r2SCAN meta-GGA run on Mn2CaSi2 (I4/mmm, no. 139) finished: density = 3.89 g/cm³, energy above competing phases = -22 meV/atom, cohesive energy = 4.07 eV/atom, states at Fermi level = 0.33 per eV per atom
r2SCAN meta-GGA run on MgMnRh2 (P4/mmm) finished: density = 8.29 g/cm³, energy above competing phases = -9 meV/atom, cohesive energy = 4.42 eV/atom, states at Fermi level = 0.59 per eV per atom